Simulation summary

compound, space group, method, remark, magnetic moment [μB/atom]
C3Ho2Mo2, "C2/m, no. 12", r²SCAN, 4f moments left out, 0.00